* HgV2P4O14 in P-1, No. 2: r2SCAN+U and HSE06 optical permittivity ε_opt 3.08, lattice contribution to the permittivity ε_latt 5.02, real part of the refractive index 1.75, birefringence Δn 0.103, normal-incidence reflectivity from ε∞ 0.075, electronic polarizability αe 25.5 Å³ per formula unit
* GaAl3P3Sb in Cm, -1% uniaxial strain along [010]: GFN1-xTB (tight binding) lowest ω_opt(Γ) (< 0 if imaginary) 30.20 cm-1